First-principles data

formula, space group, theory, result
RhCo2Pt2Al5, P4/mmm, DFT (PBEsol), unit cell volume 128.8 Å³; number of formula units Z 1
NbReS4, P-6m2, r2SCAN+rVV10, volume of the unit cell 111.6 Å³; number of atoms in the cell 6
CuAuSn, P4/nmm, PET-OMat-S (machine-learned potential), volume of the conventional unit cell (Z = 2) 119.7 Å³; volume per atom 19.94 Å³
Ru2ZrSn, Fm-3m, DFT (r2SCAN), volume of the unit cell (16 atoms) 266.4 Å³; volume per atom 16.65 Å³
NaHV2O6, R3, PET-MAD-S 1.6 (machine-learned potential), unit-cell volume (hexagonal axes) 322.9 Å³; number of atoms in the cell 30
Sm4Cd2PdPtO12, P2_1/c, DFT (r2SCAN), unit cell volume 516.0 Å³; number of formula units Z 2; volume per atom 12.90 Å³
Ru2Co3Ni3, P-4m2, PET-OMat-S (machine-learned potential), conventional cell volume 93.40 Å³; number of formula units Z 1; volume per atom 11.68 Å³
HfZr2TiO8, Pm, DFT (r2SCAN), cell volume (12 atoms) 238.8 Å³
ScPt2In, P6_3/mmc, DFT (PBEsol), unit cell volume (Z = 2) 146.7 Å³; volume per atom 18.34 Å³
Li7NbO6, R3, MACE-MPA-0 (machine-learned potential), "volume of the conventional unit cell (hexagonal axes, Z = 3) 402.6 Å³"
Hf3TiCN3, Pm-3m, AM05, unit cell volume (8 atoms) 89.78 Å³; volume per atom 11.22 Å³
Zn2CdS2Se, Cmc2_1, AM05, conventional cell volume 530.2 Å³; number of atoms in the cell 24; volume per atom 22.09 Å³
pyrite-type copper diselenide, -, DFT (r2SCAN), unit cell volume 230.6 Å³; number of atoms in the cell 12
SrMgZn2H7F, Amm2, hybrid DFT (HSE06), unit cell volume 271.6 Å³; number of atoms in the cell 24; volume per atom 11.31 Å³
Mo2Si, I4/mcm, DFT (LDA), volume of the conventional unit cell (Z = 4) 168.6 Å³
Ba4Hf3O10, I4/mmm, MACE-MPA-0+D3(BJ) (machine-learned potential), unit cell volume (Z = 2) 528.7 Å³; volume per atom 15.55 Å³